Calculated properties

Crystal  Space group  Method  Remark  Total magnetic moment per formula unit [μB]
ZrCoC  No. 189  r2SCAN  -  0.00
Ti6Ru6GeAsP4  No. 189  r²SCAN+rVV10  -  0.00
KRbNaHoF6  No. 131  HSE06  another spin order may be lower  4.0
TiV3W8  P-4m2  LDA  another spin order may be lower  0.69
Lu2Ru  No. 140  r2SCAN  -  0.00
Ti3Te4  No. 166  r²SCAN+rVV10  -  0.00
Tl2AlF5·H2O  No. 63  r2SCAN  -  0.00
CuCrS2  No. 160  PBEsol  other calculations of this phase find no net moment  3.0
NaTl2In  No. 225  r2SCAN  -  0.00
Ca5Y4Ge10  No. 65  PBEsol  -  0.00
Sr3PtTi2O9  No. 12  r2SCAN  -  0.00
LiPdCd2  No. 225  PBEsol  -  0.00
BeAu2GeSe4  I-4  r2SCAN  -  0.00
Ag2RhSiSe5  No. 139  r²SCAN+rVV10  -  0.00
Li4MgAs2  No. 166  r2SCAN  -  0.00
AlVMo2O6  No. 155  r2SCAN  -  0.00